First-principles data

Calculations on CdZn3S3Se (space group R3m) with Stillinger-Weber (force field) yield a unit cell volume (hexagonal axes) of 523.1 Å³ and a number of formula units Z of 3.

With r2SCAN, we obtain for Ho4PdZn3 (space group P4/mmm) a unit-cell volume of 172.4 Å³ and a number of formula units Z of 1.

With SCAN+rVV10, we obtain for Li3Ge (space group Fm-3m) a unit-cell volume of 234.4 Å³, a number of atoms in the cell of 16 and a volume per atom of 14.65 Å³.

With r2SCAN+rVV10, we obtain for LaFeSi2 (space group C2/m) a unit cell volume (8 atoms) of 143.4 Å³ and a volume per atom of 17.93 Å³.

With r2SCAN, we obtain for FePd (space group Fd-3m) a unit cell volume of 442.2 Å³ and a number of formula units Z of 16.

Calculations on BaSrHf3Se8 (space group Cm) with r2SCAN+D3(BJ) yield a unit cell volume of 765.1 Å³, a number of atoms in the cell of 26 and a volume per atom of 29.43 Å³.

With PBEsol, we obtain for CdSnSbBi (space group R3m) a volume of the unit cell (hexagonal axes, 12 atoms) of 427.6 Å³.

Calculations on Y2Hf3ScRh6 (space group I4mm) with PBEsol yield a unit cell volume (24 atoms) of 425.9 Å³.

Calculations on Zr2Ti3VC6 (space group P4/mmm) with GAM yield a cell volume of 130.8 Å³ and a number of atoms in the cell of 12.

Calculations on SrBeCm2O5 (space group C2) with r2SCAN yield a volume of the unit cell of 456.5 Å³ and a number of atoms in the cell of 36.

Calculations on W2V2S5Te3 (space group Pm) with rev-vdW-DF2 yield a unit cell volume of 247.9 Å³ and a number of formula units Z of 1.

With PBEsol, we obtain for TaWRh4Ni2 (space group P1) a volume of the unit cell of 320.6 Å³ and a number of atoms in the cell of 24.

Calculations on Y3Co13B2 (space group P6/mmm) with r2SCAN yield a conventional cell volume of 230.2 Å³ and a number of formula units Z of 1.

Calculations on La6InPb2 (space group P-62m) with PET-OMAD-S (machine-learned potential) yield a conventional cell volume (9 atoms) of 296.2 Å³.

Calculations on corundum-type In2O3 (space group R-3c) with PBEsol yield a unit-cell volume (hexagonal axes, Z = 6) of 383.7 Å³ and a volume per atom of 12.79 Å³.

Calculations on Sc7Ni2Te2 (space group Imm2) with r2SCAN yield a unit-cell volume (22 atoms) of 473.9 Å³.

Calculations on NbRu2Al6 (space group Fmmm) with r2SCAN (remark: doubtful) yield a volume of the conventional unit cell of 530.5 Å³ and a number of atoms in the cell of 36.

Calculations on Cr2TiVN4 (space group Cm) with PBEsol yield a conventional cell volume of 276.5 Å³, a number of atoms in the cell of 32 and a volume per atom of 8.640 Å³.

With HSE06, we obtain for Cu2SnSTe2 (space group Cmc2_1) a unit cell volume (Z = 4) of 621.4 Å³.

With PBE, we obtain for α-germanium telluride (space group R3m) a volume of the unit cell (hexagonal axes, Z = 3) of 169.0 Å³.

With LDA, we obtain for Pt3Al7 (space group Im-3m) a unit-cell volume (Z = 4) of 654.4 Å³.

With HSE06, we obtain for chalcopyrite copper indium diselenide (space group I-42d) a volume of the unit cell (Z = 4) of 398.2 Å³ and a volume per atom of 24.89 Å³.

With PET-OMat-S+D3(BJ) (machine-learned potential), we obtain for tetragonal ruthenium sesquisilicide (space group P-4c2) a unit cell volume of 271.4 Å³, a number of formula units Z of 4 and a volume per atom of 13.57 Å³.

Calculations on orthorhombic perovskite cadmium titanate (space group Pnma) with PBEsol yield a volume of the conventional unit cell of 218.8 Å³ and a number of atoms in the cell of 20.

Calculations on InB5N6 (space group R32) with PBE+D3(BJ) yield a unit-cell volume (hexagonal axes, 36 atoms) of 359.0 Å³.

Calculations on rock salt thorium monosulfide with SCAN yield a volume of the unit cell (8 atoms) of 185.8 Å³.

With r2SCAN+rVV10, we obtain for K2AuAs (space group Cmcm) a volume of the unit cell of 457.9 Å³ and a number of atoms in the cell of 16.

With PBEsol, we obtain for ScZrGa2 (space group Pmmm) a unit-cell volume (Z = 1) of 72.41 Å³.

Calculations on cubic sodium tantalate with r2SCAN yield a conventional cell volume (Z = 1) of 61.35 Å³.

Calculations on LuY2H4 (space group R-3m) with r2SCAN yield a volume of the unit cell (hexagonal axes, 21 atoms) of 303.2 Å³.

With LDA, we obtain for ZnSbO2F (space group P21/m) a cell volume V of 126.5 Å³, a number of formula units Z of 2 and a volume per atom of 12.65 Å³.

Calculations on rock salt strontium sulfide with PET-OMAD-S (machine-learned potential) yield a unit cell volume (8 atoms) of 212.7 Å³.